First-principles data

[DD-RSH-CAM] cubic La2O3 (space group Ia-3), O vacancy: transition level ε(2+/+) measured from the VBM = 3.93 eV, transition level ε(2+/+) measured down from the CBM = 2.29 eV, transition level ε(+/0) measured from the VBM = 5.06 eV, transition level ε(+/0) measured down from the CBM = 1.15 eV, transition level ε(0/−) measured from the VBM = 5.46 eV, transition level ε(0/−) measured down from the CBM = 0.76 eV
[r2SCAN with HSE06 band edges] CdSiAsP (space group I212121, no. 24), Nb incorporated on the Si sublattice (Nb_Si): transition level ε(+/0) measured from the VBM = 0.72 eV, transition level ε(+/0) measured down from the CBM = 1.13 eV, transition level ε(0/−) measured from the VBM = 1.48 eV, transition level ε(0/−) measured down from the CBM = 0.37 eV
[r2SCAN with HSE06 band edges] Mg3ZnS4 (space group P-43m, no. 215), H interstitial (H_i): transition level ε(+/−) measured from the VBM = 2.46 eV, transition level ε(+/−) measured down from the CBM = 1.64 eV
[DD-RSH-CAM] 3R-WS2 (space group R3m), Ta on W's site: transition level ε(0/−) measured from the VBM = 0.09 eV, transition level ε(0/−) measured down from the CBM = 1.54 eV
[r2SCAN] h-BN (space group P63/mmc), Mg on B's site next to interstitial H: transition level ε(+/0) measured from the VBM = 0.42 eV, transition level ε(0/2−) measured from the VBM = 4.34 eV
[HSE06] Al2O3 (space group Pbcn), Mn on Al's site: transition level ε(+/0) measured from the VBM = 2.31 eV, transition level ε(+/0) measured down from the CBM = 5.18 eV, transition level ε(0/−) measured from the VBM = 3.66 eV, transition level ε(0/−) measured down from the CBM = 3.83 eV
[r2SCAN+rVV10 with HSE06 band edges] In2AlSb3 (space group I-4m2, no. 119), O incorporated on the Sb sublattice (O_Sb), site 4f at 0 0.5 0.58: transition level ε(+/−) measured from the VBM = 0.27 eV, transition level ε(+/−) measured down from the CBM = 0.67 eV
[DD-RSH-CAM] wurtzite GaN (space group P63mc), Bi on Ga's site (remark: further charges may be stable): transition level ε(2+/+) measured from the VBM = 1.85 eV, transition level ε(2+/+) measured down from the CBM = 1.78 eV, transition level ε(+/0) measured from the VBM = 2.58 eV, transition level ε(+/0) measured down from the CBM = 1.05 eV
[HSE06] wolframite InTaO4 (space group P2/c), Cl on O's site, site 4g at 0.24 0.12 0.6 (remark: further charges may be stable): transition level ε(+/−) measured from the VBM = 4.74 eV, transition level ε(+/−) measured down from the CBM = 0.56 eV
[r2SCAN+rVV10 with HSE06 band edges] Ga2TeSe2 (space group I41md), Se on Te's site (remark: further charges may be stable): transition level ε(0/2−) measured from the VBM = 2.27 eV, transition level ε(0/2−) measured down from the CBM = 0.25 eV
[HSE06] yttrium oxytelluride (space group I4/mmm, no. 139), vacant Te site (Va_Te) (remark: further charges may be stable): transition level ε(2+/+) measured from the VBM = 1.46 eV, transition level ε(2+/+) measured down from the CBM = 0.19 eV, transition level ε(+/0) measured from the VBM = 1.60 eV, transition level ε(+/0) measured down from the CBM = 0.05 eV
[r2SCAN with HSE06 band edges] InAl3P4 (space group P-43m), O on P's site (remark: further charges may be stable): transition level ε(+/−) measured from the VBM = 1.49 eV, transition level ε(+/−) measured down from the CBM = 0.92 eV
[HSE06] pyrochlore yttrium pyrogermanate, H interstitial (H_i): transition level ε(+/−) measured from the VBM = 4.22 eV, transition level ε(+/−) measured down from the CBM = 0.96 eV
[r2SCAN+rVV10 with HSE06 band edges] β-germanium diselenide, vacant Se site (Va_Se), site 4e at 0.17 0.02 0.19 (remark: further charges may be stable): transition level ε(2+/0) measured from the VBM = 0.30 eV, transition level ε(2+/0) measured down from the CBM = 2.14 eV, transition level ε(0/−) measured from the VBM = 1.82 eV, transition level ε(0/−) measured down from the CBM = 0.62 eV, transition level ε(−/2−) measured from the VBM = 1.98 eV, transition level ε(−/2−) measured down from the CBM = 0.46 eV
[DD-RSH-CAM] P2TeS6 (space group R3, no. 146), vacant S site (Va_S), site 9b at 0 0.68 0.14 (remark: further charges may be stable; From another starting structure this defect rearranged the whole cell, so a lower form exists, its energies are upper limits, and its levels may be wrong): transition level ε(2+/0) measured from the VBM = 0.44 eV, transition level ε(2+/0) measured down from the CBM = 1.76 eV, transition level ε(0/2−) measured from the VBM = 1.11 eV, transition level ε(0/2−) measured down from the CBM = 1.09 eV
[HSE06] β-gallium(III) oxide (space group C2/m, no. 12), Hf incorporated on the Ga sublattice paired with F incorporated on the O sublattice (Hf_Ga–F_O) (remark: F_O–Hf_Ga(0) has rearranged away from the named sites; at or just beyond a band edge in HSE06): transition level ε(2+/0) measured from the VBM = 4.22 eV, transition level ε(2+/0) measured down from the CBM = -0.04 eV
[PBE0] hafnia (space group Pca21, no. 29), H interstitial paired with Sr incorporated on the Hf sublattice (H_i–Sr_Hf) (remark: the host may rearrange around Sr_Hf–H_i(+2); the host may rearrange around Sr_Hf–H_i(+1)): transition level ε(2+/+) measured from the VBM = 0.95 eV
[r2SCAN with HSE06 band edges] rhombohedral BTO (space group R3m, no. 160), Mo interstitial (Mo_i) (remark: further charges may be stable): transition level ε(3+/2+) measured from the VBM = 2.59 eV, transition level ε(3+/2+) measured down from the CBM = 1.37 eV
[DD-RSH-CAM] Cd2ZnTe2Se (space group Cmc21, no. 36), N incorporated on the Te sublattice (N_Te): transition level ε(0/−) measured from the VBM = 0.06 eV, transition level ε(0/−) measured down from the CBM = 2.14 eV
[r2SCAN] 4H-silicon carbide (space group P63mc, no. 186), O interstitial paired with F incorporated on the C sublattice (O_i–F_C) (remark: at or just beyond a band edge in HSE06): transition level ε(0/−) measured from the VBM = 2.70 eV
[HSE06] InGa2Sb3 (space group Cc, no. 9), vacant In site (Va_In) (remark: further charges may be stable): transition level ε(+/3−) measured from the VBM = 0.39 eV, transition level ε(+/3−) measured down from the CBM = 0.26 eV
[r2SCAN+rVV10 with HSE06 band edges] BaAl2Te4 (space group P4/nbm, no. 125), Er incorporated on the Ba sublattice (Er_Ba) (remark: 4f levels left out): transition level ε(+/0) measured from the VBM = 2.20 eV, transition level ε(+/0) measured down from the CBM = 0.05 eV
[HSE06] InGaO3 (space group R-3, no. 148), Mg incorporated on the Ga sublattice (Mg_Ga) (remark: further charges may be stable): transition level ε(+/0) measured from the VBM = 0.09 eV, transition level ε(+/0) measured down from the CBM = 3.33 eV, transition level ε(0/−) measured from the VBM = 0.61 eV, transition level ε(0/−) measured down from the CBM = 2.81 eV
[HSE06] barium hydroxybromide (space group Pnma, no. 62), H interstitial (H_i): transition level ε(+/−) measured from the VBM = 4.23 eV, transition level ε(+/−) measured down from the CBM = 1.52 eV